Calculated properties

DFT (r2SCAN) predicts that Be₃CaO₄ (P6̄2c) has a total spin moment per formula unit of 0.00 μB.
r2SCAN+rVV10 gives barium metaniobate (C2/m) a magnetic moment per formula unit of 0.00 μB.
r2SCAN+rVV10 gives MoCoPd3P5 (Pmn21) a magnetic moment of 0.00 μB per formula unit.
hybrid DFT (HSE06) gives Cr₂PbI₆ (C2/m) (remark: another spin order may be lower) a total magnetic moment of 8.00 μB/formula unit.
DFT (r2SCAN) gives V3Mn5Si16 (P222) a net moment of 0.00 μB/formula unit.
r2SCAN+rVV10 gives CuC₃N₂H₄Cl₃ (P1̄) a total magnetization per formula unit of 0.00 μ_B.
DFT (r2SCAN) predicts that ZrNH (R3̄m) has a net moment per formula unit of 0.00 μB.
DFT (r2SCAN) gives Sr₃CoC₃N₃ (P6₃/m) a magnetic moment of 0.00 μB per formula unit.
DFT (r2SCAN) gives TaTmBa₂O₆ (I4/m) (remark: 4f moments left out) a magnetic moment of 0.00 μB/formula unit.
DFT (r2SCAN) predicts that Li2TeO4 (P4122) has a magnetic moment of 0.00 μB per formula unit.
r2SCAN+rVV10 predicts that CdHgS₂ (P3m1) has a magnetic moment per formula unit of 0.00 μB.
DFT (r2SCAN) gives Al₃OsLu₂ (P6₃/mmc) a net moment per formula unit of 0.00 μB.
DFT (PBEsol) predicts that Fe₂Hf (Fd3̄m) has a net moment of 3.05 μB/formula unit.
DFT (r2SCAN) gives Ta₂Ti₂C₂Sb (P6₃/mmc) a total magnetization per formula unit of 0.00 μ_B.
PBE+U predicts that Mn₂Na₂O₃ (P4₃2₁2) has a magnetic moment per formula unit of 0.00 μB.
LAK gives NaBeP (P4/nmm) a total spin moment of 0.00 μB/formula unit.
r2SCAN+rVV10 gives W2CCl2 (R-3m) a magnetic moment per formula unit of 0.00 μB.
r2SCAN+rVV10 gives OsKO₃ (R3̄) a total spin moment of 0.00 μB/formula unit.
r2SCAN+U gives MgCo2O4 (Fd-3m) a magnetic moment of 0.00 μB per formula unit.
DFT (r2SCAN) gives niobium iron antimonide half-Heusler a magnetic moment of 0.00 μB per formula unit.
DFT (PBE) gives TaNaH₆ (P6̄m2) a total spin moment per formula unit of 0.00 μB.
DFT (r2SCAN) predicts that Ag2HgGeSe2S2 (C2) has a magnetic moment per formula unit of 0.00 μB.
hybrid DFT (HSE06) gives Ni₄Nb₂TaHfSi₈ (I4mm) (remark: another spin order may be lower) a total magnetic moment of 2.84 μB per formula unit.
DFT (PBEsol) predicts that Co₄NbTi (Pmma) has a total magnetic moment per formula unit of 0.49 μB.